DFT results

Crystal, Symmetry, Case, Method, Result
Y2Ni4In3, No. 64, -, r2SCAN, bandwidth of hyperbolic dispersion 0.00 eV; absorptive part ε2 of the interband dielectric function averaged from 800 to 2500 nm 36
Ba3Y2NpO9, No. 71, -, r²SCAN+U, convex hull distance ΔE_hull 5 meV per atom; ρ 6.52 g/cm^3
NiTi3Sn2(PO4)6, R3, -, r²SCAN+U, Sn 5p orbital occupancy per atom 0.9; occupied Sn 5p band centre relative to the VBM -2.91 eV; P 3p orbital occupancy per atom 1.0; occupied P 3p band centre relative to the VBM -5.37 eV; O 2p orbital occupancy per atom 5.0; occupied O 2p band centre relative to the VBM -3.15 eV
NaBaSbS3, No. 14, -, r²SCAN+rVV10, enthalpy of formation -1.38 eV per atom
C7H8AgN3O4, No. 2, -, r²SCAN+rVV10, average atomic basin volume of silver from Bader analysis 20.3 Å^3; average atomic basin volume of carbon from Bader analysis 9.6 Å^3; average atomic basin volume of oxygen from Bader analysis 14.9 Å^3; average atomic basin volume of nitrogen from Bader analysis 9.8 Å^3; average atomic basin volume of hydrogen from Bader analysis 5.2 Å^3
triclinic HfZrO4(001) [baddeleyite (001)]/BiOF(001) heterostructure, -, -, r²SCAN+rVV10 with HSE06 band edges, hole barrier from HfZrO4 into BiOF 0.365 eV; electron barrier from BiOF into HfZrO4 1.53 eV
Li3V2O4F2, No. 11, -, r²SCAN+U, average atomic basin volume of lithium from Bader analysis 3.0 Å^3; average atomic basin volume of vanadium from Bader analysis 7.4 Å^3; average atomic basin volume of oxygen from Bader analysis 14.0 Å^3; average atomic basin volume of fluorine from Bader analysis 17.0 Å^3
beta-Ga2O3, C2/m, Fe on Ga's site next to interstitial Li, r2SCAN, "binding energy Eb ((Fe_Ga–Li_i)^•• from Fe_Ga^• + Li_i^•, > 0 is attractive) -0.38 eV; binding energy Eb ((Fe_Ga–Li_i)^• from Fe_Ga^× + Li_i^•, > 0 is attractive) 0.03 eV; binding energy Eb ((Fe_Ga–Li_i)^× from Fe_Ga′ + Li_i^•, > 0 is attractive) 0.69 eV"